Simulation summary

compound; space group; case; method; remark; result
ordered RbLiTe0.5Se0.5; Imma; -; r2SCAN; doubtful; hole conductivity effective mass (directional harmonic mean) 0.918 m₀
Hf1 Pt1 S8 Ti1 Zr1; P2/m; -; SOGGA11; -; "hole conductivity effective mass (directional harmonic mean) 0.318 m₀; median optical transition energy 2.961 eV"
CsTlMg2Sb2; P-3m1; -; r2SCAN; -; hole conductivity effective mass (directional harmonic mean) 0.512 m₀
C26H34N4; P-1; external pressure of 1 GPa; GAM; doubtful; hole conductivity effective mass (directional harmonic mean) 4.037 m₀
Cu1 Mn1 O2; P-1; under biaxial strain of -1% in the (001) plane; PBEsol; doubtful; hole conductivity effective mass (directional harmonic mean) 2.172 m₀
Ba2 I2 Te1; R-3m; -; rVV10; -; "hole conductivity effective mass (directional harmonic mean) 0.707 m₀; VRH shear modulus G 7.98 GPa; polycrystalline Young's modulus (Hill) 20.80 GPa; C11 32.61 GPa; C12 11.07 GPa"
H1 Na2 Rb1 Te1; P4/mmm; -; LMBJ; -; hole conductivity effective mass (directional harmonic mean) 0.917 m₀
Br5 Cl1 Hf1 K2; I4mm; -; PBEsol; doubtful; hole conductivity effective mass (directional harmonic mean) 1.002 m₀
ordered PbS0.4Se0.4Te0.2; C2/m; -; LDA; doubtful; hole conductivity effective mass (directional harmonic mean) 0.104 m₀
Au1 La1 Na1 Sb1; F-43m; -; r2SCAN; -; hole conductivity effective mass (directional harmonic mean) 0.380 m₀
Al1 Fr1 O2; Fd-3m; -; TASK; doubtful; hole conductivity effective mass (directional harmonic mean) 1.709 m₀
RbTlI2; R-3m; -; HSE06; doubtful; hole conductivity effective mass (directional harmonic mean) 1.408 m₀
Cd2 Ga1 Na1 S2 Se2; Fmm2; -; PBEsol; -; "hole conductivity effective mass (directional harmonic mean) 0.365 m₀; VRH shear modulus G 13.67 GPa; polycrystalline Young's modulus (Hill) 37.20 GPa; highest Γ-point phonon frequency of the simulation cell 337.9 1/cm; mixing enthalpy with respect to I-42m NaCd2GaS4 and I-42m NaCd2GaSe4 3.532 meV atom⁻¹; polycrystalline Poisson's ratio ν (Hill average) 0.361"
Br6 Ca1 Cd1 In1 Na1; R3; -; r²SCAN+rVV10; -; "hole conductivity effective mass (directional harmonic mean) 3.321 m₀; mixing enthalpy with respect to R3 NaCa2InBr6 and R3 NaCd2InBr6 4.713 meV atom⁻¹"
As2 Ga1 In5 P4; C2; -; LDA; -; hole conductivity effective mass (directional harmonic mean) 0.069 m₀
C18H14O2S2; P-1; -; rVV10; doubtful; hole conductivity effective mass (directional harmonic mean) 1.478 m₀
K2CAs2; C2/m; -; r2SCAN; -; hole conductivity effective mass (directional harmonic mean) 1.257 m₀
Pb5ZnSe6; C2/m; +1% uniaxial strain along [001]; PBEsol; doubtful; hole conductivity effective mass (directional harmonic mean) 0.233 m₀
C5H5BO4; P2_1/c; under biaxial strain of +2.4% in the (001) plane; rVV10; -; "hole conductivity effective mass (directional harmonic mean) 2.548 m₀; E(ε) − E(0) 1.139 meV atom⁻¹; mean in-plane stress σ∥ (positive = tensile) 0.733 GPa"
As1 Mg1 P1 Si1; Cc; -; PBEsol; -; "hole conductivity effective mass (directional harmonic mean) 0.282 m₀; VRH shear modulus G 29.22 GPa; polycrystalline Young's modulus (Hill) 76.74 GPa; polycrystalline Poisson's ratio ν (Hill average) 0.313; polycrystalline longitudinal elastic wave velocity vl 5.992 km/s; vt (polycrystal) 3.124 km/s"
La1 O2 Rb1; R-3m; -; PBEsol; -; hole conductivity effective mass (directional harmonic mean) 1.248 m₀
As1 Ga2 S3 Sc1; Cm; -; MGGAC; doubtful; hole conductivity effective mass (directional harmonic mean) 0.622 m₀
ordered Ba0.5Sr0.5Al2O4; P-31m; -; rMS-RPBEl; -; hole conductivity effective mass (directional harmonic mean) 2.555 m₀
Br4 Cs1 In1 K2; I4/mmm; external pressure of 2 GPa; r²SCAN-L; -; hole conductivity effective mass (directional harmonic mean) 0.426 m₀
Ga4Al2P3As3; Pm; +3.6% uniaxial strain along [100]; LDA; -; hole conductivity effective mass (directional harmonic mean) 0.148 m₀
Co1 Li1 Si1 Zr1; F-43m; cell parameters taken from LiZrIrSi; r²SCAN-L; -; "hole conductivity effective mass (directional harmonic mean) 1.384 m₀; max. atomic spin moment ms 0.005 μB"
ordered CaSe0.25Te0.75; Cmmm; -; r2SCAN; -; "hole conductivity effective mass (directional harmonic mean) 0.395 m₀; VRH shear modulus G 28.26 GPa; polycrystalline Young's modulus (Hill) 69.37 GPa; polycrystalline Poisson's ratio ν (Hill average) 0.227; polycrystalline longitudinal elastic wave velocity vl 4.384 km/s"
wurtzite magnesium sulfide; P6_3mc; -; BLYP+U; -; "hole conductivity effective mass (directional harmonic mean) 0.783 m₀; VRH shear modulus G 22.17 GPa; polycrystalline Young's modulus (Hill) 58.21 GPa; C11 84.10 GPa; C12 40.49 GPa; C13 33.31 GPa"
Al1 B2 P2 Sb1; P3m1; -; SCAN; -; hole conductivity effective mass (directional harmonic mean) 0.279 m₀
Ni1 O3 Pt1; R-3; -; vdW-DF2; doubtful; hole conductivity effective mass (directional harmonic mean) 2.919 m₀
NaNbWO6; P-421m; -1% biaxial strain in the (001) plane; PBEsol; -; "hole conductivity effective mass (directional harmonic mean) 3.135 m₀; E(ε) − E(0) 2.221 meV atom⁻¹; mean in-plane stress σ∥ (positive = tensile) -2.712 GPa"